Calculated properties

compound  space group  theory  site-resolved magnetic moment (Eu) [μB]
K5Li2EuF10  #62  DFT (r2SCAN)  5.89